Simulation summary

When Lu16O15Se8S (#8) is calculated with r2SCANh, the atomic volume is 16.6 Å³/atom. When SrIr2In5 (#71) is calculated with r2SCAN meta-GGA, the atomic volume is 23.4 Å³/atom.